DFT results

EuF2I2Sr [P4mm, tetragonal] / r²SCAN+rVV10 / net magnetic moment μ 1.17 Bohr magnetons per atom
Zr2Co3Cu [P63/mmc] / DFT (r2SCAN) / net magnetic moment μ 0.57 Bohr magnetons per atom
Y2NiCoO6 [P21/c] / r²SCAN+U / net magnetic moment μ 0.30 Bohr magnetons per atom
Mo2Nb5Ta5 [C2/m, monoclinic] / DFT (r2SCAN) / net magnetic moment μ 0.00 Bohr magnetons per atom
Sr2Ga3 [Cmcm] / DFT (r2SCAN) / net magnetic moment μ 0.00 Bohr magnetons per atom
BCoMo [Pnma, orthorhombic] / DFT (r2SCAN) / net magnetic moment μ 0.00 Bohr magnetons per atom
GeS5Sr2Zn [Pbca, orthorhombic] / DFT (r2SCAN) / net magnetic moment μ 0.00 Bohr magnetons per atom
CaGaGeO6Y [P21, monoclinic] / r²SCAN+rVV10 / net magnetic moment μ 0.00 Bohr magnetons per atom
BiF8K2 [C2/m, monoclinic] / DFT (r2SCAN) / net magnetic moment μ 0.09 Bohr magnetons per atom
Co7Pt [P-6m2, hexagonal] / DFT-PBEsol / net magnetic moment μ 1.46 Bohr magnetons per atom
arsenic(III) iodide [R-3, rhombohedral] / r²SCAN+rVV10 / net magnetic moment μ 0.00 Bohr magnetons per atom
AlCu16Ga15S16Te16 [P1, triclinic] / r²SCANh / net magnetic moment μ 0.00 Bohr magnetons per atom